Simulation summary

orthorhombic MgMnSb (Pnma) | r²SCAN | sizes of spin moments (with spin-orbit coupling, Mn): 3.82 μB
tetragonal MgPtTeO6 (P4_2nm) | r²SCAN | mean Bader basin volume (Mg): 4.4 Å³ | mean Bader basin volume (Pt): 12.4 Å³ | mean Bader basin volume (Te): 8.8 Å³ | mean Bader basin volume (O): 12.0 Å³
Hf5Sn3/α-Ga2O3(0001) interface | r2SCAN with HSE06 band edges (remark: this method failed its lab check) | electron barrier: 0.32 eV | hole barrier: 4.31 eV
rhombohedral Sn3S4 (R-3m) | r2SCAN+rVV10 | interband ε2 (0.5 eV): 49 | interband ε2 (0.75 eV): 31 | interband ε2 (1 eV): 15 | interband ε2 (1.25 eV): 8.3 | interband ε2 (1.5 eV): 4.3 | interband ε2 (2 eV): 1.7
LaAg4Al2, slab model of the (100) surface, about 10 Å thick (on the ordered crystal's own axes), with Cu for the outermost Ag | HSE06 | work function: 3.74 eV
hexagonal CaZn3Al2 (P6/mmm) | r²SCAN | width of hyperbolic range: 0.00 eV | mean interband ε2 from 800 to 2500 nm: 44
Zr6NiBi2 (P-62m) | r²SCAN | interband ε2 (0.5 eV): 37 | interband ε2 (0.75 eV): 34 | interband ε2 (1 eV): 30 | interband ε2 (1.25 eV): 32 | interband ε2 (1.5 eV): 29 | interband ε2 (2 eV): 20
monoclinic Mg2Si2PSb3 (C2) | MACE-MPA-0 (machine-learned potential) | formation energy: -0.12 eV/atom
triclinic RbCuCoF6 (P1) | r2SCAN+U | magnetic moment: 0.00 μB/atom
orthorhombic CsTl2F7 (Cmmm) | r2SCAN+SOC | valence spin splitting: 0.00 meV | valence spin splitting coefficient α: 0.00 eV Å | conduction spin splitting: 0.00 meV | conduction spin splitting coefficient α: 0.00 eV Å
orthorhombic CsCeSiSe4 (P2_12_12_1) | r2SCAN+rVV10 | electron density of states mass: 16 m_e | effective density of conduction states at 300 K: 1.6e+21 per cm³ | distance to the next conduction band of its spin: 0.00 eV | distance to the conduction bottom of the other spin: 0.69 eV | hole density of states mass: 14 m_e | effective density of valence states at 300 K: 1.3e+21 per cm³
cubic Eu (Im-3m) | r2SCAN+D3 (remark: in the listed cell's axes, as a mean over any domains of the calculated Cmme structure) | elastic constant C11: 22.5 GPa | elastic constant C12: 12.9 GPa | elastic constant C13: 12.9 GPa | elastic constant C33: 22.5 GPa | elastic constant C44: 17.1 GPa | elastic constant C66: 17.1 GPa
cubic K2NaMoF6 (Fm-3m) | r2SCAN+U | bulk over shear modulus: 1.92 | longitudinal sound speed: 4.92 km/s | transverse sound speed: 2.73 km/s | mean sound speed: 3.04 km/s | Debye temperature: 364 K | minimum lattice thermal conductivity: 0.93 W/(m K)
monoclinic Ag2HgSnTe2S2 (C2), Sr_Ag defect, in the growth that favours it most | r2SCAN+rVV10 with HSE06 band edges | formation energy with Fermi level in mid gap: 1.10 eV
cubic ZnIr2Te4 (Fd-3m), at 300 K | r2SCAN+rVV10 | cubic forces at classical thermal displacements percent of harmonic: 15 | four phonon percent of heat carrying phonons scattering: 5 | tunnelling percent of conductivity: 1
NaEr(SO4)2 (P21/m) | r²SCAN | vibrational free energy (50 K): 90 meV/atom | vibrational free energy (100 K): 88 meV/atom | vibrational free energy (200 K): 78 meV/atom | vibrational free energy (298 K): 62 meV/atom | vibrational free energy (600 K): -20 meV/atom | vibrational free energy (1000 K): -180 meV/atom
crystalline MoTi on amorphous HfO2 with 4.5 O/nm² between them | r²SCAN (remark: a learned potential made the glass) | work function of the parted electrode: 4.973 eV | unrelaxed work of separation: 3.754 J/m²
tetragonal LaNi3Ga4 (P4/mmm) | r²SCAN | states at the Fermi level: 0.58 per eV per atom
tetragonal ZnNi2O4 (I4_1/a) | r²SCAN | volume: 9.8 Å³/atom
tetragonal Cr2Ni9Zn (P4/mmm) | r²SCAN | field gradient Vzz (Cr): 0.50 ×10²¹ V/m² | field gradient's asymmetry (Cr): 0.00 | quadrupole coupling size (Cr): 1.80 MHz | highest NQR line (Cr): 0.899 MHz | field gradient Vzz (Zn): 0.28 ×10²¹ V/m² | field gradient's asymmetry (Zn): 0.00
monoclinic Ba3PtO6 (C2/m) | HSE06 | theoretical least direct gap: 0.49 eV
filled beta-Mn-type Mo3Pd2N | r²SCAN | permittivity at 633 nm (ε1): -3.3 | permittivity at 633 nm (ε2): 44
tetragonal WNi6Rh (I4/mmm) | r²SCAN | shear modulus: 101 GPa | Young's modulus: 265 GPa | Poisson ratio: 0.32 | density: 11.5 g/cm³ | hydrostatic bulk modulus: 236 GPa | universal anisotropy index: 1.3
tetragonal VGeSb (P4/nmm) | r²SCAN | quadrupole coupling size (Ge): 50.9 MHz | highest NQR line (Ge): 8.48 MHz | field gradient Vzz (Sb): 4.59 ×10²¹ V/m² | field gradient's asymmetry (Sb): 0.00 | quadrupole coupling size (Sb): 60.3 MHz | highest NQR line (Sb): 18.1 MHz
L21 ScPd2Al(211) surface | r²SCAN (remark: perhaps lowered by a distortion) | surface energy: 1.58 J/m2
AgCuRuO4 (Imma) | r2SCAN+U | field gradient Vzz (Ag): -4.94 ×10²¹ V/m² | field gradient's asymmetry (Ag): 0.69 | field gradient Vzz (Cu): -10.1 ×10²¹ V/m² | field gradient's asymmetry (Cu): 0.42 | quadrupole coupling size (Cu): 53.8 MHz | highest NQR line (Cu): 27.7 MHz
orthorhombic Sr2Pd8P (Amm2) | r²SCAN | plasma frequency: 3.10 eV | rms Fermi velocity: 4.04 ×10⁵ m/s | resistivity times mean free path: 22.0 ×10⁻¹⁶ Ω m² | lowest plasma frequency: 1.94 eV | highest plasma frequency: 3.64 eV | resistivity times mean free path along best axis: 15.7 ×10⁻¹⁶ Ω m²
Hf2Ru5B4 (Pbam) | r²SCAN | nearest neighbours (B–B): 1.72 Å | nearest neighbours (Ru–B): 2.15 Å | nearest neighbours (Hf–Ru): 2.70 Å
monoclinic Cd5ZnSeS3Te2 (Cm) | HSE06 | formation energy: -0.71 eV/atom
BaHfSi3O9 (P-6c2), electrons | HSE06+SOC | Seebeck coefficient at 600 K (doping 1e+18 per cm³): -534 μV/K | Seebeck coefficient at 600 K (doping 1e+19 per cm³): -338 μV/K | Seebeck coefficient at 600 K (doping 1e+20 per cm³): -167 μV/K | Seebeck coefficient at 600 K (doping 1e+21 per cm³): -94 μV/K
triclinic Cu2FeV3(PO4)6 (P1) | r2SCAN+U | states at the Fermi level: 0.26 per eV per atom
cubic HgCd7Te8 (F-43m), electrons as charge carriers | HSE06+SOC | Seebeck coefficient at 900 K (doping 1e+18 per cm³): -335 μV/K | Seebeck coefficient at 900 K (doping 1e+19 per cm³): -159 μV/K